Calculated properties

Formula, Space group, Functional, Result
BaNdCuO₂(BO₃), P4bm, DFT-r2SCAN, net moment without 4f moments 0.00 μB per formula unit
Er₂Mg, I4/mmm, DFT-r2SCAN, net moment without 4f moments 1.06 μB per formula unit; magnetisation without 4f moments 0.15 T; spin polarisation at Fermi level percent without 4f moments -15
Tb2Fe2Si2C, C2/m, DFT-r2SCAN, net moment without 4f moments 0.00 μB per formula unit
Nd₃Co₁₃B₂, P6/mmm, DFT-r2SCAN, net moment without 4f moments 17.17 μB per formula unit; magnetisation without 4f moments 0.84 T; spin polarisation at Fermi level percent without 4f moments -58
K4Pr3NpS8, R-3m, r²SCAN+rVV10, net moment without 4f moments 4 μB per formula unit; magnetisation without 4f moments 0.11 T
PrCo₂Ge₂, I4/mmm, DFT-r2SCAN, net moment without 4f moments 0.00 μB per formula unit
BaTmPuO₆, P-31c, DFT-r2SCAN, net moment without 4f moments 1 μB per formula unit; magnetisation without 4f moments 0.075 T
Cs₃Sm₃PuS₈, R-3m, r²SCAN+rVV10, net moment without 4f moments 4 μB per formula unit; magnetisation without 4f moments 0.099 T